| Crystal | Space group | Case | Functional | Net moment [μB per atom] |
|---|---|---|---|---|
| Mn4Te3Se | P-6m2 | - | r²SCAN | 0.00 |
| TiV2Si6 | C222 | (001) facet, 6.4 Å film | HSE06 | 0.35 |
| Pt2CuSn | I4/mmm | - | LDA | 0.00 |
| Eu3Mn2AmO8 | Amm2 | - | r2SCAN+U | 0.00 |